trigonal TiV3C2P2 in P3m1 by MACE-MPA-0 (machine-learned potential) -> cell volume 90.30 Å³, number of atoms in the cell 8
cubic perovskite BaMoO3 by DFT-PBE -> cell volume (5 atoms) 67.21 Å³
monoclinic Fe2PdMn6 in C2/m by MACE-MPA-0 (machine-learned potential) (remark: not the ground state) -> cell volume (Z = 2) 216.4 Å³
zinc-blende GaN in F-43m by DFT-PBEsol -> cell volume 91.01 Å³, number of formula units Z 4, volume per atom 11.38 Å³
α-quartz BeF2 in P3121 by DFT (r2SCAN) (remark: doubtful) -> cell volume (9 atoms) 96.95 Å³
CaScCu2Pb2 in P-3m1 by vdW-DF3-opt2 -> cell volume 131.0 Å³, number of atoms in the cell 6
trigonal In2AlP2As in P-3m1 by SG4 -> cell volume 116.1 Å³, number of atoms in the cell 6
rhombohedral ordered Sn0.5Ge0.25Si0.25 in R3m by DFT (LDA) -> cell volume (hexagonal axes, 12 atoms) 324.6 Å³
tetragonal TlCu4S3 in P4/mmm by PET-OMAD-S (machine-learned potential) -> cell volume 133.9 Å³, number of atoms in the cell 8
hexagonal HoFe3B2 in P6/mmm by DFT (r2SCAN) (remark: doubtful) -> cell volume (6 atoms) 68.16 Å³
orthorhombic CsCdP3O9 in Pnma by DFT (r2SCAN) -> cell volume 919.5 Å³, number of atoms in the cell 56
monoclinic C6H18I6N2Pb in P2_1/c by r²SCAN+rVV10 -> cell volume (66 atoms) 1044 Å³